DFT results

r2SCAN+rVV10 gives La8Sb3PTe4 (R-3m) a C_abs/V of a small sphere in water (400–700 nm) of 9.5 μm²/μm³ and a C_abs/V of a small sphere in water (700–1350 nm) of 15 μm²/μm³.

r2SCAN+U+rVV10 shifted to the HSE06 gap gives CsKMnBr4 (P21/m) a lowest photon energy with direct absorption coefficient α_dir ≥ 1 μm⁻¹ of 4.93 eV, a calculated absorption onset relative to the band gap of 0.20 eV, a lowest photon energy with direct absorption coefficient α_dir ≥ 10 μm⁻¹ of 5.59 eV, an absorption coefficient at 589 nm from direct transitions of 0.00 per μm and an ideal solar cell efficiency η (thickness L = 0.5 μm, direct absorption) of 0.0 %.

HSE06 predicts that the (010) face of α-UO2(OH)2 (terminated by OH over O, from the bulk band edges) has an E_vac − E_CBM of 3.79 eV.

r2SCAN+rVV10 predicts that the (110) surface of CsTlGe2Te4 (P21/c) has a valence band maximum below the vacuum level of 4.06 eV.

r²SCAN predicts that Zn4OF6 (P42/nmc) has an electron effective mass m* of 0.41 m_0.

r2SCAN + spin-orbit coupling predicts that Fr2FeTe2 (Ibam) has an orbital moment μL of Fe for spins parallel to the c axis of 0.089 μB, an orbital moment μL of Te for spins parallel to the c axis of 0.002 μB, an orbital contribution to the Fe magnetic moment with spins oriented along the a axis of 0.088 μB and an orbital contribution to the Te magnetic moment with spins oriented along the a axis of 0.002 μB.

r2SCAN+rVV10 with HSE06 band edges predicts that a SbI3/In2Se3-tet heterobilayer (remark: this method failed a lab check: barrier for holes) has a valence band offset (In2Se3-tet relative to SbI3) of 0.946 eV.

r2SCAN+rVV10 gives hcp Lu(0001) on a face-centered cubic Ag(111) substrate a work per unit area to separate the interface into two free surfaces of 2.74 J m⁻², a minimum atom–atom distance between film and substrate of 2.75 Å and a work function difference (Lu minus Ag) of -0.832 eV.